Simulation summary

| crystal | space group | theory | plasma frequency [eV] | rms Fermi velocity [×10⁵ m/s] | resistivity times mean free path [×10⁻¹⁶ Ω m²] | lowest plasma frequency [eV] | highest plasma frequency [eV] | resistivity times mean free path along best axis [×10⁻¹⁶ Ω m²] |
|---|---|---|---|---|---|---|---|---|
| rhombohedral MgHf2Rh4Sn | R-3m, no. 166 | r²SCAN | 3.74 | 3.85 | 14.9 | 3.74 | 3.75 | 14.8 |
| monoclinic Y6Bi2AsTe3 | C2/m, no. 12 | r2SCAN+rVV10 | 2.67 | 4.79 | 35.5 | 2.33 | 3.08 | 26.6 |